DFT results

## CaCd2F6 in P42/mnm
DFT-r2SCAN results
Cd–F nearest-neighbor distance: 2.22 Å
Ca–F nearest-neighbor distance: 2.24 Å

## strontium magnesium bismuth antimonide (Sr2MgBiSb) in Cmc21, n-type carriers
r2SCAN with spin–orbit coupling results
remark: The undoped crystal's own electrons and holes change the coefficient by 10 μV/K or more up to 10¹⁸ per cm³ at 900 K, and the second set's often at heavier doping and lower temperature too. Those values hang on the gap, and on giving electrons and holes the same relaxation time. r2SCAN usually makes a gap too narrow. HSE06 gives these bands a gap of 0.88 eV
absolute Seebeck coefficient S(T = 900 K) at doping level N = 1e+18 cm⁻³: -425 uV/K
absolute Seebeck coefficient S(T = 900 K) at doping level N = 1e+19 cm⁻³: -338 uV/K
absolute Seebeck coefficient S(T = 900 K) at doping level N = 1e+20 cm⁻³: -164 uV/K
absolute Seebeck coefficient S(T = 900 K) at doping level N = 1e+21 cm⁻³: -75 uV/K

## strontium plutonium chloride (SrPuCl4) in C2/c
r2SCAN+U results
average Sr Bader charge: 1.65 e
average Pu Bader charge: 1.50 e
average Cl Bader charge: -0.79 e

## intermetallic Sc2Fe3Ga in R-3m
DFT-r2SCAN results
EFG tensor eigenvalue Vzz for Ga: -3.79 ×10²¹ V/m²
Ga quadrupolar asymmetry parameter ηQ: 0.00
abs(CQ) for Ga: 15.7 MHz
position of the highest-frequency peak in the gallium NQR spectrum: 7.84 MHz

## samarium copper antimonide (SmCuSb2) in P4/nmm
DFT-r2SCAN results
dimensionless electron–phonon coupling (EPC) strength λ: 0.40
share of the total EPC constant due to the three lowest-frequency phonon branches: 30 %
critical temperature for superconductivity with the 4f electrons treated as nonmagnetic: 0.17 K
Tc (anisotropic gap, no 4f moments): 0.32 K
McMillan superconducting critical temperature in the absence of 4f moments: 0.21 K
superconducting Tc^AD with 4f magnetism ignored: 0.21 K

## Hg4TeSe2S in I-42m
r2SCAN+rVV10 results
remark: has imaginary modes; without LO-TO splitting
ω_max(Γ): 244 1/cm

## La4Ti5Te3O24 in P1
DFT-r2SCAN results
calculated minimum vertical gap between the valence and conduction bands: 2.37 eV
calculated fundamental gap including spin–orbit effects: 2.33 eV

## C7H5NOS in P-1
r2SCAN+rVV10 shifted to the HSE06 gap results
long-wavelength index of refraction: 1.91
optical permittivity ε_opt: 3.64
n at 589 nm: 1.98
Δn (long-wavelength limit): 0.417
birefringence at 589 nm: 0.488
νd: 15

## cesium silver lanthanum chloride (Cs2AgLaCl6) in Fm-3m
r2SCAN+rVV10 results
formation energy per atom: -2.22 eV per atom

## cubic KY3F10, oxygen at the fluorine position, site 32f at 0.39 0.39 0.39
r2SCAN with HSE06 band edges results
PL FWHM (300 K, electron capture, initial charge 0): 0.80 eV

## LiInP2Se6 in C2
r2SCAN+rVV10 results
energy above hull (E_hull): 0.0 meV/atom
atomization energy per atom: 3.29 eV per atom
ρ_calc: 4.49 g/cc

## Ag2ZnSiTe4 in I-4
r2SCAN and r2SCAN+rVV10 results
refractive index n⊥ for polarisation normal to c: 3.047
refractive index nc (E ∥ c): 3.039

## manganese platinum iridium oxide (MnPtIrO6) in P-31c
r2SCAN+U results
remark: metallic, and in good metals electrons carry most of the heat
K/μ: 1.87
longitudinal sound velocity: 4.51 km s⁻¹
speed of sound (transverse waves): 2.52 km s⁻¹
vm: 2.80 km s⁻¹
TD: 375 K
amorphous limit of the lattice thermal conductivity: 1.1 W/(m·K)

## europium bismuth sulfide (Eu3Bi4S9) in Pnma
r2SCAN+rVV10 results
density of states at the Fermi level: 0.61 per eV per atom

## cesium cadmium bromide (Cs3CdBr5) in I4/mcm
r2SCAN+rVV10 results
me*: 0.51 mₑ

## Nb9O21(PO4) in I-4, Mn on Nb's site, site 8g at 0.11 0.22 -0.01
r2SCAN with HSE06 band edges results
remark: further charges may be stable; By its imaginary polar vibration the perfect crystal would distort at 0 K, and these numbers are for the undistorted form
ZPL (h⁺ capture at q = -2): 2.64 eV
reorganisation energy λ for hole capture by a centre of charge -2: 1.08 eV
average vibrational quantum for hole capture by a center of charge -2: 84 meV
lower bound on the Huang–Rhys factor S for hole capture in charge state -2: 12.8